Pb3SSe2SnTe (space group C2/m, no. 12) by MACE-MPA-0 (machine-learned potential) → volume 30.2 Å³ per atom
C2P2Ti3V (space group P-3m1, no. 164) by PET-OMat-S (machine-learned potential) → volume 12.2 Å³ per atom
Rb2PdH6 (space group Fm-3m) by r²SCAN → volume 17.2 Å³ per atom
YCu4As2 (space group P42/mnm) by GGA-PBEsol → volume 15.0 Å³ per atom
CuHfSe3Tl (space group Cmcm, no. 63) by r²SCAN → volume 23.9 Å³ per atom
AgInSe3Zn (space group P1, no. 1) by PET-MAD-S 1.6 (machine-learned potential) → volume 26.1 Å³ per atom
Na4NpS8Sc3 (space group R-3m, no. 166) by r²SCAN → volume 21.1 Å³ per atom
Sc2GeSe (space group Pmmn) by SevenNet-l3i5 (machine-learned potential) → volume 20.8 Å³ per atom